Computed values

crystal, symmetry, method, maximum on-site magnetic moment [μB], saturation magnetization [T], min(E_non-FM) − EFM [meV per magnetic atom]
monoclinic Mg1 O4 Ru1, No. 13, r²SCAN+rVV10, 0.85, 0.00, -50